First-principles data

When GeSeS in P21/c (at 600 K) is calculated with r²SCAN+rVV10, the lattice thermal conductivity is 1.2 W/(m K), the isotopically pure lattice thermal conductivity is 1.2 W/(m K), the lattice thermal conductivity in 100 nm grains is 1.0 W/(m K), the lattice thermal diffusivity is 0.78 mm²/s, the isochoric heat capacity is 1.57 MJ/(m³ K) and the heat capacity weighted anharmonic linewidth percent of frequency is 2.8.